DFT results

HSE06 run on Ba2TiAs2 (Ibam, No. 72) finished: magnitude of the largest Ti magnetic moment within atomic spheres = 0.38 μB
HSE06 run on PdTa3S6 (P6_3/mcm, No. 193) finished: magnitude of the largest Pd magnetic moment within atomic spheres = 0.63 μB
HSE06 run on CaPdVO5 (P-1) finished: magnitude of the largest Pd magnetic moment within atomic spheres = 0.64 μB, magnitude of the largest O magnetic moment within atomic spheres = 0.26 μB
HSE06 run on CeTi2O5 (P-1) finished: magnitude of the largest Ce magnetic moment within atomic spheres = 0.94 μB, magnitude of the largest Ti magnetic moment within atomic spheres = 0.60 μB
HSE06 run on Ag3SiCl2F6 (C2/m, No. 12) finished: magnitude of the largest Ag magnetic moment within atomic spheres = 0.41 μB, magnitude of the largest Cl magnetic moment within atomic spheres = 0.13 μB
HSE06 run on KCo2SbCl8 (R-3, No. 148) finished: magnitude of the largest Co magnetic moment within atomic spheres = 2.56 μB
HSE06 run on dipotassium hexabromoniobate (K2NbBr6) (I4/mmm, No. 139) finished: magnitude of the largest Nb magnetic moment within atomic spheres = 0.69 μB
HSE06 run on InGaUCl6 (P-31c) finished: magnitude of the largest U magnetic moment within atomic spheres = 1.88 μB